{"formula": "K2TlCdBr6", "sg": "P2_1/c, #14", "xc": "r2SCAN+rVV10", "distance to the convex hull [meV atom⁻¹]": 49, "cohesive energy [eV/atom]": 2.73, "total DOS at the Fermi energy [per eV per atom]": 0.38, "band-structure Sommerfeld coefficient γ_band [mJ/(mol K²)]": 8.9, "mass density [g/cm³]": 4.53, "DFT+SOC formation energy [eV/atom]": -1.276}